triclinic KPu2Br8 (potassium plutonium bromide) (space group P-1) | r2SCAN+U | magnetisation 0.26 T | spin polarisation at Fermi level 100 %
monoclinic La13Gd3O24 (lanthanum gadolinium oxide) (space group C2) | r2SCAN and HSE06 (remark: signs depend on the cell's orientation) | piezoelectric strain coefficient (d34) -0.9 pC/N | piezoelectric strain coefficient (d36) -0.1 pC/N
C17H17BrN2 (space group P-1) | r2SCAN+rVV10 shifted to the HSE06 gap | onset of direct absorption at 1 per μm 4.32 eV | calculated onset above band gap 0.07 eV | onset of direct absorption at 10 per μm 4.44 eV | direct absorption at 589 nm 0.00 per μm | efficiency of an ideal solar cell 0.5 μm thick by direct absorption 0.0 %
tetragonal Ba3Sc2Cu2O5Te2 (space group I4/mmm) | BEEF-vdW | lowest optical phonon at the zone centre (negative if imaginary) 18.24 cm⁻¹
tetragonal Ti6Nb4CoPd intermetallic (space group I4/mmm), +1% equibiaxial strain in (110) | DFT-r2SCAN (remark: without LO-TO splitting) | top optical phonon 267 cm⁻¹
orthorhombic Ag2MnSnSe4 (silver manganese tin selenide) (space group Pmn21) | r2SCAN+rVV10 | rms displacement at 298 K (Sn, a) 0.128 Å | rms displacement at 298 K (Sn, b) 0.132 Å | rms displacement at 298 K (Sn, c) 0.124 Å | rms displacement at 298 K (Se, a) 0.163 Å | rms displacement at 298 K (Se, b) 0.147 Å | rms displacement at 298 K (Se, c) 0.144 Å
tetragonal Cd5SeTe4 (space group I-4) | PET-OMAD-S (machine-learned potential) | lowest optical phonon at the zone centre (negative if imaginary) 40.24 cm⁻¹ | mean lattice thermal conductivity at 300 K 4.600 W/(m K) | lattice thermal conductivity across the c axis at 300 K 4.621 W/(m K) | lattice thermal conductivity along the c axis at 300 K 4.559 W/(m K) | mean lattice thermal conductivity at 300 K with a single isotope of each element 4.653 W/(m K)
hexagonal Hf5TiS6 (hafnium titanium sulfide) (space group P-62m), +1% equibiaxial strain in (0001) | DFT-r2SCAN | lowest optical phonon at the zone centre (negative if imaginary) 123.9 cm⁻¹
rhombohedral Si4Ge3Sn (space group R3m) | HSE12 | calculated smallest direct gap 0.649 eV
tetragonal Hf2NiPdCu2In2 (space group P-4m2) | DFT-r2SCAN | electrons per atom (filled shells, Hf 5d) 3.2 | band centre from the Fermi level (filled shells, Hf 5d) -2.57 eV | electrons per atom (filled shells, Ni 3d) 8.9 | band centre from the Fermi level (filled shells, Ni 3d) -1.88 eV | electrons per atom (filled shells, Pd 4d) 9.2 | band centre from the Fermi level (filled shells, Pd 4d) -3.72 eV
tetragonal Mg2TiIn4 intermetallic (space group I4/mmm) | DFT-r2SCAN | field gradient Vzz (Mg) -1.37 ×10²¹ V/m² | field gradient's asymmetry (Mg) 0.32 | quadrupole coupling size (Mg) 6.62 MHz | highest NQR line (Mg) 1.95 MHz | field gradient Vzz (Ti) 0.39 ×10²¹ V/m² | field gradient's asymmetry (Ti) 0.00
tetragonal Cd5OS4 (space group I-4m2), cadmium monovacancy (V_{Cd}), 4e Wyckoff site, (x, y, z) = (0, 0, 0.22) | r2SCAN with HSE06 band edges (remark: further charges may be stable) | zero phonon line (electron capture at charge +3) 0.88 eV